DFT results

r2SCAN meta-GGA predicts that La3Y4Th4 (I4/mmm) has a magnetic moment of 0.00 μB per formula unit.
revTPSS predicts that inverse Heusler Fe2CoSi (F-43m) has a magnetic moment of 4.98 μB per formula unit.
r2SCAN+rVV10 gives HgInBiTe (#65) a magnetic moment of 0.00 μB per formula unit.
DFT-LDA gives Nb₂RuFe (#123) (remark: another spin order may be lower) a magnetic moment of 1.34 μB per formula unit.